Li on Cd's site in Ag2CdGeS4 (Pmn21) was studied in r2SCAN with HSE06 band edges, where its (0/-) CTL above the VBM equals 0.11 eV and its (0/-) CTL below the CBM equals 1.65 eV.